DFT results

BiSiAsO5 (P-1) / HSE / theoretical smallest direct gap: 4.86 eV / theoretical Eg^SOC: 4.50 eV